Simulation summary

| compound | symmetry | case | observed | theory | result |
|---|---|---|---|---|---|
| Ti3Si4C7 | R3m | - | - | SevenNet-0 (machine-learned potential) | atomic volume 11.5 Å³ per atom |
| Li2GeI4 | C2/m | - | - | r2SCAN meta-GGA | ρ_calc 4.395 g cm⁻³; average nearest-neighbour interatomic distance 2.901 Å; cell length a 15.39 Å; b 4.357 Å; c-axis length 7.412 Å; angle between the a and c axes of the conventional cell 115.4 ° |
| Mg4Zn2S4TeSe | Cm | +3% shear deformation between [001] and [010] | - | r2SCAN meta-GGA | lowest optical-branch frequency at the BZ center (negative for an imaginary mode) 63.10 cm-1 |
| β-sodium titanium pyrophosphate | - | - | - | r²SCAN+U | shear elastic modulus 36.0 GPa; E 91.6 GPa; Poisson's ratio (μ) 0.27; ρ_calc 2.98 g cm⁻³; hydrostatic bulk modulus 65.1 GPa; universal anisotropic index 0.66 |
| Co4MnSe8 | F-43m | - | - | r2SCAN meta-GGA | density of states at the Fermi level 0.17 per eV per atom |
| CuRhF5 | C2/c | - | - | r²SCAN+rVV10 | electron effective mass me* at 2° from c 15 m₀ |
| Y2MoO6 (100) (C2/c) on SrTe (100) (Fm-3m) | - | - | - | r²SCAN+rVV10 | W_sep 0.913 J/m^2; shortest interfacial contact distance 2.45 Å; interface dipole 0.0795 eV |
| FeSi | Pm-3m | at 300 K | - | r2SCAN meta-GGA | median MFP of heat-carrying phonons 25 nm; v_median of heat-carrying phonons 3.8 km s⁻¹; median phonon scattering time for heat-carrying modes 6.4 ps |
| ordered Sn0.2Si0.4Ge0.4 | Cm | at 1.5 GPa | - | HSE06 hybrid DFT | lowest optical-branch frequency at the BZ center (negative for an imaginary mode) 61.97 cm-1 |
| TlYS2 | R-3m | - | - | r²SCAN+rVV10 | me* (∥ ab) 1.2 m₀; electron m* (∥ c) 0.68 m₀ |
| Ca2Ni3Ge2 | C2/m | - | - | r2SCAN meta-GGA | atomic volume 17.6 Å³ per atom |
| GeSn3S6Te2 | P3m1 | +1.12% shear strain between [11-20] and [1-100] | - | r²SCAN+D3(BJ) | average nearest-neighbour interatomic distance 2.600 Å; d_min(Ge–first shell) 2.478 Å; first-shell Ge bond distance (max.) 2.517 Å |
| ScPdZn | I4mm | - | - | r2SCAN meta-GGA | calculated energy band gap 0.00 eV |
| B4C | Cm | - | B4C (R-3m): Young's modulus 448 GPa (293 K), Poisson's ratio 0.21 (298 K, approximate value); B4C (rhombohedral, R-3m): shear modulus 186.5 GPa (298 K) | optB86b-vdW | isotropic shear modulus 197 GPa; polycrystalline Young's modulus E 464 GPa; aggregate Poisson's ratio 0.175 |
| CrTa2O6 | P4_2/mnm | (100) face, top layer 3 O, then CrTa2 | - | r2SCAN meta-GGA | site-projected magnetic moment of the outermost Cr atoms 2.83 Bohr magnetons |
| UTeI | Pmmn | - | - | r²SCAN+rVV10 | effective mass of electrons in the layer plane 0.68 m₀; DOS effective mass md* of the conduction band 1.1 m₀; Nc at 300 K 3e+19 per cm³; CB1–CB2 separation within the CBM spin channel 0.00 eV; effective hole mass 3.9 m₀; in-plane mh* 2.6 m₀ |